Calculated properties

Ag8Sn2Sb (C2/m) was studied in MS0 (remark: doubtful: it includes the strain energy of another functional's geometry), where its E_f equals 0.05 eV atom⁻¹. Within r²SCAN, MgTi2Pt4Zn (R-3m) is found to have a density of electronic states at ε_F of 0.63 per eV per atom. Within r²SCAN, EuRu4B4 (I41/acd) is found to have an electric field gradient (EFG) V_zz at ruthenium nuclei of -5.90 ×10²¹ V/m², a Ru quadrupolar asymmetry parameter η_Q of 0.49, a Ru NQCC (absolute value) of 65.6 MHz, a Ru NQR frequency ν_NQR (highest line) of 18.9 MHz, an electric field gradient (EFG) V_zz at boron nuclei of 0.39 ×10²¹ V/m² and a B quadrupolar asymmetry parameter η_Q of 0.78. Cd5HgSe4Te2 (P3m1) (uniaxially strained by +3% along [11-20]) was studied in Stillinger-Weber (force field), where its volume equals 30.1 A^3/atom. Lu3GeV8O24 (P1) was studied in HSE, where its volume equals 11.5 A^3/atom. Within r²SCAN, HfZr2Al (P4/mmm) is found to have a volume-normalized absorption cross section of a small nanosphere in water (400–700 nm) of 13 μm²/μm³ and a volume-normalized absorption cross section of a small nanosphere in water (700–1350 nm) of 4.2 μm²/μm³. Cu3SbS3 (P212121) was studied in r²SCAN, where its stiffness coefficient c44 equals 25.0 GPa, its stiffness coefficient c55 equals 26.7 GPa and its stiffness coefficient c66 equals 14.2 GPa. Within r²SCAN, ordered BaGa1.5Al2.5 (P-4m2) is found to have a d_NN(Ga–Al) of 2.65 angstrom, a closest Ga–Ga contact distance of 2.68 angstrom, a closest Al–Al contact distance of 2.72 angstrom and a d_NN(Ba–Ga) of 3.47 angstrom.